Simulation summary

ScRuP (space group P-62m); r²SCAN; colour CIELAB (L*): 74; colour CIELAB (a*): 0.00; colour CIELAB (b*): 0.00; colour CIELAB (C*): 0.00
trigonal NiPtBi intermetallic (space group #164); r²SCAN+rVV10; colour CIELAB (L*): 82; colour CIELAB (a*): -1; colour CIELAB (b*): 1; colour CIELAB (C*): 1
tetragonal FePd4Cu4 intermetallic (space group #139); r²SCAN; colour CIELAB (L*): 85; colour CIELAB (a*): -1; colour CIELAB (b*): 4; colour CIELAB (C*): 4
tetragonal Y2NiRh3Ga4 intermetallic (space group #115); r²SCAN; colour CIELAB (L*): 79; colour CIELAB (a*): 1; colour CIELAB (b*): 0.00; colour CIELAB (C*): 1